Computed values

Within DFT-PBEsol, TiBaF₆ in No. 225 is found to have a frequency of the lowest Γ-point optical mode (negative values denote imaginary frequencies) of 11.26 cm⁻¹, a relative permittivity εr (electronic contribution, averaged over directions) of 2.070, a polarization-averaged long-wavelength refractive index of 1.439 and a double refraction (ne − no) of 0.000.

GaCo₃Sc₂ in No. 166 was studied in PET-OMat-S (machine-learned potential), where its frequency of the lowest Γ-point optical mode (negative values denote imaginary frequencies) equals 99.30 cm⁻¹.

Ni₂TaSi₂ in No. 139 was studied in MACE-MPA-0 (machine-learned potential), where its frequency of the lowest Γ-point optical mode (negative values denote imaginary frequencies) equals 72.48 cm⁻¹.

Within SevenNet-l3i5 (machine-learned potential), Bi₄S₃O₄ in No. 38 is found to have a frequency of the lowest Γ-point optical mode (negative values denote imaginary frequencies) of 32.99 cm⁻¹.

C11b AlCr₂ ((110)-plane biaxial strain: -0.8%) was studied in DFT-HSE06, where its frequency of the lowest Γ-point optical mode (negative values denote imaginary frequencies) equals 251.8 cm⁻¹.

Within DFT-PBEsol, Al₂CuCo in No. 123 is found to have a frequency of the lowest Γ-point optical mode (negative values denote imaginary frequencies) of 111.9 cm⁻¹.

Within rigid-ion Morse (force field), Zn₄Mg₃O₇ in No. 160 is found to have a frequency of the lowest Γ-point optical mode (negative values denote imaginary frequencies) of 41.76 cm⁻¹.

Ga₂NiRuCa in No. 119 was studied in DFT-HSE06, where its frequency of the lowest Γ-point optical mode (negative values denote imaginary frequencies) equals 115.3 cm⁻¹.

Within rVV10, galena (PbS) in Fm-3m (+1.5% shear strain between [110] and [001]) is found to have a frequency of the lowest Γ-point optical mode (negative values denote imaginary frequencies) of 56.25 cm⁻¹.

TaWCu2 in Pm was studied in EAM (force field), where its frequency of the lowest Γ-point optical mode (negative values denote imaginary frequencies) equals 66.66 cm⁻¹.

SrNi2SiGe in I4mm was studied in DFT-HSE06, where its frequency of the lowest Γ-point optical mode (negative values denote imaginary frequencies) equals 71.52 cm⁻¹.

Within PET-OMat-S (machine-learned potential), Cu₂HfSc₃ in No. 123 is found to have a frequency of the lowest Γ-point optical mode (negative values denote imaginary frequencies) of 77.47 cm⁻¹.

Co₂Si in No. 225 ((001)-plane biaxial strain: +1%) was studied in DFT-r2SCAN, where its frequency of the lowest Γ-point optical mode (negative values denote imaginary frequencies) equals 229.6 cm⁻¹.

Within PET-OMat-S (machine-learned potential), SnInAg₁₀ in No. 12 is found to have a frequency of the lowest Γ-point optical mode (negative values denote imaginary frequencies) of 53.17 cm⁻¹.

MgLiKTe₂ in No. 156 was studied in DFT-HSE06, where its frequency of the lowest Γ-point optical mode (negative values denote imaginary frequencies) equals 56.33 cm⁻¹.

Within DFT-PBEsol, HfK₂TeO₆ in No. 225 is found to have a frequency of the lowest Γ-point optical mode (negative values denote imaginary frequencies) of 137.2 cm⁻¹, a relative permittivity εr (electronic contribution, averaged over directions) of 4.177, a polarization-averaged long-wavelength refractive index of 2.044 and a double refraction (ne − no) of 0.000.

Within DFT-PBEsol, bixbyite In₂O₃ in No. 206 ((001)-plane biaxial strain: -1.2%) is found to have a frequency of the lowest Γ-point optical mode (negative values denote imaginary frequencies) of 93.71 cm⁻¹.

Co₂TaB₂ in No. 139 ((110)-plane biaxial strain: -0.75%) was studied in DFT-PBEsol, where its frequency of the lowest Γ-point optical mode (negative values denote imaginary frequencies) equals 161.2 cm⁻¹.

Ga₃CuSc₂ in No. 156 was studied in MACE-MPA-0 (machine-learned potential), where its frequency of the lowest Γ-point optical mode (negative values denote imaginary frequencies) equals 111.7 cm⁻¹.

Zn₄MgSe₃Te₂ in No. 160 ((0001)-plane biaxial strain: -2%) was studied in DFT-HSE06, where its frequency of the lowest Γ-point optical mode (negative values denote imaginary frequencies) equals 27.63 cm⁻¹.

Within SG4, In₃NAs₂ in No. 156 is found to have a frequency of the lowest Γ-point optical mode (negative values denote imaginary frequencies) of 22.68 cm⁻¹.

Sc₂GeSe in No. 166 (strained +3.38% in shear between [0001] and [11̄00]) was studied in DFT-r2SCAN, where its frequency of the lowest Γ-point optical mode (negative values denote imaginary frequencies) equals 136.8 cm⁻¹.

HfRb₂Cl₆ in No. 148 was studied in DFT-r2SCAN, where its frequency of the lowest Γ-point optical mode (negative values denote imaginary frequencies) equals 20.39 cm⁻¹, its relative permittivity εr (electronic contribution, averaged over directions) equals 2.766, its polarization-averaged long-wavelength refractive index equals 1.663 and its double refraction (ne − no) equals 0.000.

Within DFT-PBEsol, In5AlAs3Sb3 in Amm2 is found to have a frequency of the lowest Γ-point optical mode (negative values denote imaginary frequencies) of 16.88 cm⁻¹.